{"compound": "Zr₃NiO", "space_group": "Cmcm", "system": "(010) plane strained biaxially by +0.75%", "method": "PBEsol+DMFT", "largest lasting moment of a d shell in the paramagnet [μB]": 0.050, "largest instantaneous moment of a d shell [μB]": 1.059, "mass enhancement of the quasiparticles": 1.056}
{"compound": "V6CN5", "space_group": "Amm2", "method": "PBEsol+DMFT", "largest lasting moment of a d shell in the paramagnet [μB]": 0.078, "largest instantaneous moment of a d shell [μB]": 1.696, "mass enhancement of the quasiparticles": 1.224}
{"compound": "Cs2CrClBr5", "space_group": "I4mm", "system": "+2.4% biaxial strain in the (001) plane", "method": "PBEsol+DMFT", "largest lasting moment of a d shell in the paramagnet [μB]": 3.124, "largest instantaneous moment of a d shell [μB]": 3.361}
{"compound": "BaMnO₂", "space_group": "P3₁21", "method": "PBEsol+DMFT", "largest lasting moment of a d shell in the paramagnet [μB]": 4.773, "largest instantaneous moment of a d shell [μB]": 4.797}
{"compound": "Hf₃NbFe₄", "space_group": "P4/mmm", "method": "PBEsol+DMFT", "largest lasting moment of a d shell in the paramagnet [μB]": 0.512, "largest instantaneous moment of a d shell [μB]": 1.755, "mass enhancement of the quasiparticles": 1.639}
{"compound": "Co₆Sn₅Al", "space_group": "Cmmm", "system": "cell parameters taken from Co₆Ga₅Al", "method": "PBEsol+DMFT", "largest lasting moment of a d shell in the paramagnet [μB]": 0.198, "largest instantaneous moment of a d shell [μB]": 1.250, "mass enhancement of the quasiparticles": 1.377}
{"compound": "Fe₃AlB₄", "space_group": "Pmmm", "method": "PBEsol+DMFT", "largest lasting moment of a d shell in the paramagnet [μB]": 0.737, "largest instantaneous moment of a d shell [μB]": 1.789, "mass enhancement of the quasiparticles": 2.061}
{"compound": "TiTaRe₃", "space_group": "Fmm2", "method": "PBEsol+DMFT", "largest lasting moment of a d shell in the paramagnet [μB]": 0.032, "largest instantaneous moment of a d shell [μB]": 1.593, "mass enhancement of the quasiparticles": 1.024}
{"compound": "tetragonal SrCuO₂", "system": "at 2 gigapascals", "method": "PBEsol+DMFT", "largest lasting moment of a d shell in the paramagnet [μB]": 0.170, "largest instantaneous moment of a d shell [μB]": 0.754, "mass enhancement of the quasiparticles": 1.643}
{"compound": "B20 RuGe", "space_group": "P213", "system": "-0.75% uniaxial strain along [001]", "method": "PBEsol+DMFT", "largest lasting moment of a d shell in the paramagnet [μB]": 0.080, "largest instantaneous moment of a d shell [μB]": 1.466}
{"compound": "La₂MnIr₃Si₄", "space_group": "C222", "method": "PBEsol+DMFT", "largest lasting moment of a d shell in the paramagnet [μB]": 2.497, "largest instantaneous moment of a d shell [μB]": 2.939}
{"compound": "Nb8FeS9", "space_group": "R3m", "system": "close pair", "method": "PBEsol+DMFT", "largest lasting moment of a d shell in the paramagnet [μB]": 2.548, "largest instantaneous moment of a d shell [μB]": 2.736}
{"compound": "MoVPt₂Se₈", "space_group": "P2", "system": "freestanding sheet, 2L", "method": "PBEsol+DMFT", "largest lasting moment of a d shell in the paramagnet [μB]": 0.468, "largest instantaneous moment of a d shell [μB]": 1.809, "mass enhancement of the quasiparticles": 1.535}
{"compound": "Co₅Ru₄Ni", "space_group": "P3m1", "method": "PBEsol+DMFT", "largest lasting moment of a d shell in the paramagnet [μB]": 0.634, "largest instantaneous moment of a d shell [μB]": 1.598, "mass enhancement of the quasiparticles": 1.829}
{"compound": "L12 Fe3Pt", "space_group": "Pm-3m", "system": "Sn substituting for Pt, 1 in 8", "method": "PBEsol+DMFT", "largest lasting moment of a d shell in the paramagnet [μB]": 1.871, "largest instantaneous moment of a d shell [μB]": 2.440}
{"compound": "CoAsS", "space_group": "Pmn2₁", "system": "sheared by +1.2% between the [010] and [001] axes", "method": "PBEsol+DMFT", "largest lasting moment of a d shell in the paramagnet [μB]": 0.000, "largest instantaneous moment of a d shell [μB]": 1.323}